O8 Si3 Sn1 (C2/m, No. 12) / PET-MAD-S 1.6 (machine-learned potential) / unit cell volume (24 atoms): 210.5 Å³ / volume per atom: 8.772 Å³
Ba1 Ga1 Pt1 (P6_3/mmc, No. 194) / DFT-PBEsol / unit cell volume (6 atoms): 153.7 Å³
In3 Y4 (R-3, No. 148) / DFT-r2SCAN / unit cell volume (hexagonal axes, Z = 6): 1154 Å³ / volume per atom: 27.48 Å³
SnSi3 (P3m1) / DFT-PBEsol / volume of the unit cell: 93.13 Å³ / number of formula units Z: 1